crystal  symmetry  theory  E_form [eV/atom]
Ga3MnSc2  P6_3/mmc  r2SCAN meta-GGA  -0.57
IrSc3O7  C222_1  r2SCAN meta-GGA  -2.83
C2H12BI3N2  P2_1/m  r2SCAN+rVV10  -0.31
Ni8Co  I4/mmm  r2SCAN meta-GGA  0.09